PtSiS [No. 146], start: r²SCAN, carriers: electrons | G0W0 from r2SCAN, with spin-orbit coupling where it matters, at 300 K | density-of-states mass of the electrons by G0W0: 1.39 mₑ